compound & symmetry & functional & result \\
\hline
GaAlN2 & R3m & DFT (PBEsol) & volume of the unit cell (hexagonal axes) 140.3 Å³; number of formula units Z 3 \\
GaSc$_3$N & No. 194 & DFT (PBEsol) & cell volume 167.4 Å³; number of formula units Z 2; volume per atom 16.74 Å³ \\
AlF3 & Pnma & r2SCAN meta-GGA & cell volume V 158.2 Å³; number of atoms in the cell 16; volume per atom 9.890 Å³ \\
Cr$_2$Ta$_2$O$_{11}$ & No. 166 & r2SCAN+rVV10 & cell volume (hexagonal axes, Z = 3) 629.4 Å³ \\